Simulation summary

crystal, symmetry, case, method, remark, result, measured
SrB4S7, Pmn21, -, DD-RSH-CAM with spin-orbit coupling, -, calculated energy band gap 4.26 eV, -
SrHfBi2, R-3m, -, r2SCAN+rVV10, -, CIE L* 66; a* (CIELAB colour) 8; b* coordinate in CIELAB colour space -4; C*_ab 9, -
K4CuGe2O7, P-1, -, hybrid DFT (HSE06), -, calculated minimum direct energy gap 3.95 eV, -
V5Ru6Si, P2/m, -, DFT (r2SCAN), -, elastic tensor component C46 11.2 GPa, -
BiScTiO6, I4, -, hybrid DFT (HSE06), -, calculated minimum direct energy gap 3.26 eV, -
Ni6Ga2Zn, C2/m, -, PET-OMat-S (machine-learned potential), -, heat of formation -0.21 eV/atom, -
Y4C3, I-43d, -, PET-OMat-S (machine-learned potential), -, mean atomic volume 17.6 Å3/atom, -
Zr2CoP, Amm2, -, DFT (r2SCAN), -, net magnetization 0.00 Bohr magnetons per atom, -
CaSiTeO6, P-31c, -, DFT (r2SCAN), -, in-plane (ab) electron effective mass 0.51 m_0; electron effective mass along c 1.1 m_0, -
Y3Mg3RhAl2, P-62m, -, DFT (r2SCAN), -, 4d orbital population per Y atom (occupied states) 2.2; normalized first moment of the occupied Y 4d projected density of states about E_F -1.44 eV; 4d orbital population per Rh atom (occupied states) 8.8; normalized first moment of the occupied Rh 4d projected density of states about E_F -1.95 eV; 3p orbital population per Al atom (occupied states) 2.9; normalized first moment of the occupied Al 3p projected density of states about E_F -1.41 eV, -
CoNi2, C2/m, -, r2SCAN + spin-orbit coupling, -, dimensionless magnetic hardness (κ) 0.32; BH_max limit 188 kJ/m³; spin magnetization 1.21 T, -
Mg6SeS5, C2/m, "F on Se's site, in the growth that favours it most", r2SCAN with HSE06 band edges, -, E_form at the VBM (q = +1) -1.46 eV; E_form at the VBM (q = 0) 2.03 eV; E_form at the VBM (q = -1) 5.64 eV, -
ordered ZnSn0.5Si0.5As2, I-4, nickel-for-tin substitution, hybrid DFT (HSE06), -, transition level ε(−1/−2) measured from the VBM 0.73 eV; transition level ε(−1/−2) measured down from the CBM 0.64 eV, -
Ca3Ru, Cmcm, -, DFT (r2SCAN), -, heat of formation 0.07 eV/atom, -
orthorhombic La2CoO4, -, -, r2SCAN+U, -, elastic tensor component C11 214 GPa; elastic tensor component C12 97.9 GPa; elastic tensor component C13 86.4 GPa; elastic tensor component C22 242 GPa; elastic tensor component C23 113 GPa; elastic tensor component C33 177 GPa, -
tetragonal bismuth titanate, -, -, r2SCAN + spin-orbit coupling, -, ratio of a-axis electrical conductivity to relaxation time at 900 K without doping 0.00045 ×10¹⁸ per Ω m s; undoped electrical conductivity over relaxation time along the c axis at 900 K 2.3e-05 ×10¹⁸ per Ω m s, -
B2 HfPt, Pm-3m, -, DFT (r2SCAN), -, bulk elastic modulus 193 GPa, -
SrMgPt2Si2, P-3m1, -, DFT (PBEsol), -, mean density of states in a window of roughly ±0.2 eV centred on E_F 0.383 states/eV per atom, -
MgAu6Ge, I4/mmm, -, hybrid DFT (HSE06), -, calculated energy band gap 0.00 eV, -
In2Se3 (indium(III) selenide), Imm2, -, HSE06 + spin-orbit coupling, -, ratio of a-axis electrical conductivity to relaxation time at 600 K without doping 0.00012 ×10¹⁸ per Ω m s; ratio of a-axis electrical conductivity to relaxation time at 900 K without doping 0.0082 ×10¹⁸ per Ω m s; ratio of b-axis electrical conductivity to relaxation time at 600 K without doping 7.2e-05 ×10¹⁸ per Ω m s; ratio of b-axis electrical conductivity to relaxation time at 900 K without doping 0.0048 ×10¹⁸ per Ω m s; undoped electrical conductivity over relaxation time along the c axis at 600 K 8.7e-05 ×10¹⁸ per Ω m s; undoped electrical conductivity over relaxation time along the c axis at 900 K 0.0058 ×10¹⁸ per Ω m s, -
PdAs3, Im-3, -, DFT (r2SCAN), -, As-site V_zz 8.04 ×10²¹ V/m²; (V_xx − V_yy)/V_zz at the As site 0.88; As quadrupolar coupling constant C_Q (absolute value) 60.5 MHz; As NQR frequency ν_NQR (highest line) 34.0 MHz, -
monoclinic vanadium sesquioxide, -, -, r2SCAN+U, -, hull distance 0.0 meV per atom; density ρ 4.91 g/cc, "V2O3 (corundum, R-3c): density = 5.0216 g/cm³ (298 K, X-ray diffraction)"
YCoNiP2, I-4m2, -, DFT (r2SCAN), -, shear elastic modulus 99.1 GPa; modulus of elasticity 244 GPa; Poisson's ratio 0.23; density ρ 6.43 g/cc; bulk modulus −V(∂P/∂V) 152 GPa; universal anisotropic index 0.29, -
MgScGaO4, Imma, -, DFT (PBEsol), -, Θ_D (elastic) 666.2 K, -
Ag2Co2NpS6, C2/m, -, DFT (r2SCAN), -, N_v at 300 K 5.1e+19 per cm³; spacing between the uppermost valence band and the next one of like spin 0.44 eV; absolute energy difference between the majority- and minority-spin VBMs 0.47 eV, -
ZrO(SeO4), C2/c, -, DFT (r2SCAN), -, ⟨q_Bader⟩(Zr) 2.74 e; ⟨q_Bader⟩(Se) 3.08 e; ⟨q_Bader⟩(O) -1.16 e, -
MgCuP, Pnma, n-type carriers, r2SCAN + spin-orbit coupling, "The undoped crystal's own electrons and holes change the coefficient by 10 μV/K or more up to 10¹⁸ per cm³ at 300 K, up to 10¹⁹ at 600 K and up to 10²⁰ at 900 K, and the second set's often at heavier doping and lower temperature too. Those values hang on the gap, and on giving electrons and holes the same relaxation time. r2SCAN usually makes a gap too narrow. HSE06 gives these bands a gap of 0.50 eV", (PF/τ)_max (300 K) 5.0 ×10¹⁰ W/(m K² s); (PF/τ)_max (600 K) 14 ×10¹⁰ W/(m K² s); (PF/τ)_max (900 K) 37 ×10¹⁰ W/(m K² s), -
Sr3La, P-6m2, -, DFT (r2SCAN), -, interstitial electron count per f.u. 0.18, -
Rb3K(SeO3)2, P-3m1, -, DFT (r2SCAN), -, valence-band separation E_v1 − E_v2 0.02 eV, -
scheelite-type BaMoO4, I41/a, -1.5% biaxial strain in the (001) plane, HSE06+BSE, -, ground-state direct-exciton binding energy 2.024 eV; energy of the first bright exciton 3.906 eV; n(589 nm) with excitonic effects 1.956, -
Bi3SbS4Br4, P1, -, HSE06+D3(BJ), -, softest optical mode frequency at q = 0 (negative if unstable) 35.51 cm-1, -
Pb2SbBr, R-3m, -, r2SCAN+rVV10, -, mean atomic volume 33.0 Å3/atom, -